formula; symmetry; case; method; result; measured
spinel nickel germanate; -; (001) in-plane biaxial strain of +1%; PBEsol0; "largest local magnetic moment (spin contribution) 1.726 μ_B; E(ε) − E(0) 2.039 meV atom⁻¹; average in-plane stress (σxx + σyy)/2 (tensile > 0) 3.335 GPa"; unstrained Ni2GeO4 (spinel, Fd-3m): ordered moment 2.2 μB (for Ni, neutron diffraction)
rhombohedral Zr3ON; #148; -; DFT (r2SCAN); "F_vib(50 K) 53 meV atom⁻¹; F_vib(100 K) 52 meV atom⁻¹; F_vib(200 K) 42 meV atom⁻¹; F_vib(298 K) 23 meV atom⁻¹; F_vib(600 K) -73 meV atom⁻¹; F_vib(1000 K) -258 meV atom⁻¹"; -
orthorhombic Ga2Sr2BaGe2; #71; -; DFT (r2SCAN); "electrical resistivity along the a axis at 300 K 50 micro-ohm cm; ρb(300 K) 88 micro-ohm cm; ρ (I ∥ c) at 300 K 700 micro-ohm cm"; -
hexagonal AlTa4C2P; #187; -; DFT (r2SCAN); "DOS at the Fermi level (SOC included) 0.35 per eV per atom; cohesive energy including spin-orbit coupling 7.22 eV atom⁻¹"; -